First-principles data

Calculations on Ba1 Cu1 N4 Pu2 (Cmcm, #63) with DFT (r2SCAN) yield a net moment of 0.88 μB per atom.
With r2SCAN+rVV10, we obtain for K3 Np2 S6 Zr1 (C2/m, #12) a nearest neighbours (Zr–S) of 2.63 Å, a nearest neighbours (Np–S) of 2.79 Å and a nearest neighbours (K–S) of 3.11 Å.
With DFT (r2SCAN), we obtain for Al20 Ga1 V2 (Fd-3m, #227) a volume of 16.1 Å³ per atom.
Calculations on B32 LiGa with DFT (r2SCAN) yield an interband ε2 (3 eV) of 29 and an interband ε2 (5 eV) of 4.3.
Calculations on Fe1 Nb1 Ru2 (Fm-3m, #225) with DFT (r2SCAN) yield an interband ε2 (3 eV) of 33 and an interband ε2 (5 eV) of 12.
With DFT (r2SCAN), we obtain for Mn1 N2 Nd1 (Pmmn, #59) a bulk modulus of 174 GPa.
Calculations on Ag1 Pt2 Zr1 (I4/mmm, #139) with DFT (r2SCAN) yield a field gradient Vzz (Zr) of -3.80 ×10²¹ V/m², a field gradient's asymmetry (Zr) of 0.00, a quadrupole coupling size (Zr) of 16.2 MHz, a highest NQR line (Zr) of 4.86 MHz, a field gradient Vzz (Ag) of -7.82 ×10²¹ V/m² and a field gradient's asymmetry (Ag) of 0.00.
Calculations on the (110) surface of TiNbVIr (F-43m) (13.1 Å film) with DFT (r2SCAN) yield a work function of 4.42 eV.
Calculations on Mg1 Se4 Zn3 (P-43m, #215) with hybrid DFT (HSE06) yield a mean electron mass of 0.15 electron masses.
Calculations on O5 Sc2 Sr2 (Pmma, #51) (treated as non-magnetic) with DFT (r2SCAN) yield an energy of formation of -3.41 eV per atom.
Calculations on Cr1 F5 In2 (C2/m, #12) with r2SCAN+U+rVV10 yield a net moment of 0.00 μB per atom.
With r2SCAN with HSE06 band edges, we obtain for a missing oxygen atom in H1 O4 Rb1 S1 (Pc, #7) (Wyckoff site 2a, x = 0.5, y = 0.19, z = 0.08) (remark: further charges may be stable) a unpaired electrons (charge +2) of 0.00, a unpaired electrons (charge +1) of 1 and a unpaired electrons (charge 0) of 0.00.
Calculations on K on Ba's site in Ba2In2O5 (Ima2) with r2SCAN with HSE06 band edges (remark: further charges may be stable) yield a zero phonon line (electron capture at charge 0) of 1.89 eV, a relaxation energy (electron capture at charge 0) of 0.74 eV, a mean phonon energy (electron capture at charge 0) of 43 meV, a lower bound on the Huang Rhys factor (electron capture at charge 0) of 17.2, a classical barrier to nonradiative capture (electron capture at charge 0) of 0.45 eV and an emission peak if radiative (electron capture at charge 0) of 1.15 eV.
Calculations on CaZnIn3 (I4mm) with DFT (r2SCAN) yield a shear modulus of 28.0 GPa, a Young's modulus of 70.9 GPa, a Poisson ratio of 0.26, a density of 6.04 g/cm³, a hydrostatic bulk modulus of 49.9 GPa and a universal anisotropy index of 0.23.
Calculations on Bi4 Cl1 O8 Ta1 (P4/mmm, #123) with DFT (r2SCAN) yield an electron mass (in the ab plane) of 0.30 m_e and an electron mass (along c) of 0.41 m_e.
With DFT (r2SCAN), we obtain for Cr3 In1 Se3 (P6_3/m, #176) an energy of formation of -0.53 eV per atom.